Ga4BAs5 [#119], -2% strain applied along the [100] axis
functional: r²SCAN+D4
strain energy per atom: 3.762 meV atom⁻¹
uniaxial stress σ (positive in tension): -2.975 GPa

HfTiN2S [#107], -0.5% equibiaxial strain in (001)
functional: r2SCAN
strain energy per atom: 0.655 meV atom⁻¹
direction-averaged in-plane stress σ_ip (positive for tension): -1.133 GPa

CaInF6 [#225], +3% equibiaxial strain in (001)
functional: PBEsol
strain energy per atom: 13.12 meV atom⁻¹
direction-averaged in-plane stress σ_ip (positive for tension): 3.233 GPa

VMn2Si [#123], +1.5% equibiaxial strain in (001)
functional: CHGNet 0.3.0 (machine-learned potential)
remark: doubtful: it relaxed to a cell whose proportions differ from the given one's by over 8%
strain energy per atom: 1.273 meV atom⁻¹
direction-averaged in-plane stress σ_ip (positive for tension): 1.226 GPa

CdI2-type vanadium diiodide, +3% uniaxial deformation along [1-100], cell otherwise fixed
functional: MACE-MPA-0+D3(BJ) (machine-learned potential)
strain energy per atom: 5.854 meV atom⁻¹
uniaxial stress σ (positive in tension): 1.901 GPa

ordered Si0.5Ge0.375Sn0.125 [#25], +4.5% equibiaxial strain in (010)
functional: r2SCAN
strain energy per atom: 47.43 meV atom⁻¹
direction-averaged in-plane stress σ_ip (positive for tension): 7.032 GPa

ordered Cd0.5Zn0.5S [#156], -2% equibiaxial strain in (0001)
functional: Stillinger-Weber (force field)
strain energy per atom: 8.535 meV atom⁻¹
direction-averaged in-plane stress σ_ip (positive for tension): -3.040 GPa

L12 TiCo3 [#221], -3.6% equibiaxial strain in (111), other strain components zero
functional: PBEsol
remark: doubtful: the cells may be in different spin or electronic states, so their differences needn't come from the stated change
strain energy per atom: 34.16 meV atom⁻¹
direction-averaged in-plane stress σ_ip (positive for tension): -20.58 GPa

delta-AuSn [#194], +1% strain applied along the [11-20] axis
functional: PBEsol
remark: doubtful: the k-mesh, or the interpolation on it, may be too coarse
strain energy per atom: 0.086 meV atom⁻¹
uniaxial stress σ (positive in tension): 0.263 GPa

ordered Rb0.5Li0.5Br [#71], +0.75% strain applied along the [100] axis
functional: r²SCAN+SOC
strain energy per atom: 0.128 meV atom⁻¹
uniaxial stress σ (positive in tension): 0.174 GPa

BN [F-43m], +4.5% shear strain between [110] and [001]
functional: GFN1-xTB (tight binding)
strain energy per atom: 16.12 meV atom⁻¹
shear stress: 19.49 GPa

In3GaAs3Sb [#6], +1.5% strain applied along the [001] axis
functional: SOGGA11
strain energy per atom: 1.054 meV atom⁻¹
uniaxial stress σ (positive in tension): 0.833 GPa

Nb2AlN [#194], +1.2% equibiaxial strain in (10-10)
functional: MACE-MPA-0 (machine-learned potential)
strain energy per atom: 2.667 meV atom⁻¹
direction-averaged in-plane stress σ_ip (positive for tension): 2.525 GPa

indium(III) fluoride [#167], -3% equibiaxial strain in (0001), other strain components zero
functional: PBEsol
remark: doubtful: the pseudopotential, basis or grid may have caused an error
strain energy per atom: 4.504 meV atom⁻¹
direction-averaged in-plane stress σ_ip (positive for tension): -1.138 GPa

HT-TiPtGe [Pnma], -2.25% biaxial strain in the (001) plane
functional: PET-OMat-S (machine-learned potential)
strain energy per atom: 13.75 meV atom⁻¹
direction-averaged in-plane stress σ_ip (positive for tension): -6.345 GPa

ordered In0.75Al0.25As [#160], +2.4% strain applied along the [11-20] axis
functional: LDA
strain energy per atom: 3.665 meV atom⁻¹
uniaxial stress σ (positive in tension): 1.878 GPa

zinc-blende GaAs [F-43m], +3.6% uniaxial strain along [111]
functional: MS2
strain energy per atom: 12.26 meV atom⁻¹
uniaxial stress σ (positive in tension): 4.693 GPa

Ba3P2O8 [#166], [1-100]–[11-20] shear strain: +6.75%
functional: PBEsol
strain energy per atom: 6.735 meV atom⁻¹
shear stress: 2.241 GPa

CdAlGaSe3Te [#1], +1.5% equibiaxial strain in (100)
functional: PET-MAD-S 1.6+D3(BJ) (machine-learned potential)
strain energy per atom: 2.627 meV atom⁻¹
direction-averaged in-plane stress σ_ip (positive for tension): 1.021 GPa

ScGa2AlN4 [#6], [100]–[010] shear strain: +6.75%
functional: r2SCAN
strain energy per atom: 13.76 meV atom⁻¹
shear stress: 5.452 GPa

M-type LuTaO4 [C2/c], -0.5% uniaxial strain along [001]
functional: optPBE-vdW
strain energy per atom: 0.292 meV atom⁻¹
uniaxial stress σ (positive in tension): -1.331 GPa

V4WRu [Cmmm], -2% biaxial strain in the (001) plane
functional: PET-MAD-S 1.6 (machine-learned potential)
strain energy per atom: 9.622 meV atom⁻¹
direction-averaged in-plane stress σ_ip (positive for tension): -5.660 GPa

L12 titanium trialuminide, -1.5% equibiaxial strain in (001)
functional: MACE-MPA-0 (machine-learned potential)
strain energy per atom: 4.260 meV atom⁻¹
direction-averaged in-plane stress σ_ip (positive for tension): -3.027 GPa

Zr5NiZn4 [P4/mmm], +1.6% biaxial strain in the (001) plane, other dimensions held
functional: r2SCAN
strain energy per atom: 6.551 meV atom⁻¹
direction-averaged in-plane stress σ_ip (positive for tension): 3.734 GPa